Simulation summary

formula & symmetry & case & functional & remark & result \\
\hline
RaV2F6 & P-31m & - & r²SCAN+U & - & nearest-neighbour bond length d(V–F) 2.09 Å; nearest-neighbour bond length d(Ra–F) 2.68 Å \\
ZnCoRhO4 & Imma & - & HSE06 & - & highest Γ-point phonon frequency without LO–TO splitting (HSE06) 692 1/cm; HSE06 I$_{IR}$ of the most intense line 828 km/mol per formula unit; volume-normalized sum of all IR mode intensities calculated with HSE06 49.47 km/mol per Å³; fraction of the total IR intensity in the strongest line (HSE06) 24 %; frequency ω of the mode with the highest IR intensity at the HSE06 level 574 1/cm \\
cubic ordered Sn$_{0.5}$Si$_{0.5}$F$_3$ & Fm-3m, #225 & - & r2SCAN & - & Pugh's ductility index (B/G) 4.01; longitudinal sound velocity 5.07 km s⁻¹; transverse speed of sound 2.19 km s⁻¹; mean sound speed 2.48 km s⁻¹; Debye characteristic temperature 286 K; minimum lattice thermal conductivity 0.79 W/m-K \\
monoclinic ordered CuGaSe$_{0.5}$S$_{1.5}$ & C2, #5 & antisite Cu on the Ga sublattice (CuGa) & r²SCAN with HSE06 band edges & further charges may be stable & number of unpaired electrons (q = -1) 1; number of unpaired electrons (q = -2) 0.00 \\
amorphous Hf58Al42 oxynitride with 7% N & - & - & r²SCAN+rVV10 & a learned potential made the glass & glass-limit thermal conductivity at room temperature from Cahill's formula 1.0 W/m-K; high-temperature k$_{min}$ from the Cahill model 1.2 W/m-K; longitudinal sound velocity 5.37 km s⁻¹; transverse speed of sound 2.83 km s⁻¹ \\
α-quartz silicon(IV) oxide & - & defect pair of a C-for-Si substitution and an O vacancy defect (CSi–VO) & HSE06 & C_Si–v_O(0) may not be converged; C_Si–v_O(0) has rearranged away from the named sites & (−/0) level relative to the valence band maximum 6.67 eV; (−/0) level's depth below the conduction band minimum 1.11 eV \\
monoclinic Na$_4$PbGe$_2$Te$_6$ & C2, #5 & - & r²SCAN+rVV10 & - & average QTAIM charge of Na 0.85 e; average QTAIM charge of Pb 0.80 e; average QTAIM charge of Ge 0.40 e; average QTAIM charge of Te -0.83 e \\
orthorhombic intermetallic ZrZnGa$_6$ & Cmmm, #65 & - & r2SCAN & - & V$_{zz}$ at the Zr nucleus 3.36 ×10²¹ V/m²; EFG asymmetry parameter η at the Zr site 0.53; unsigned quadrupole coupling constant (QCC) of Zr 14.3 MHz; highest-frequency Zr NQR line 4.08 MHz; V$_{zz}$ at the Zn nucleus -4.57 ×10²¹ V/m²; EFG asymmetry parameter η at the Zn site 0.39 \\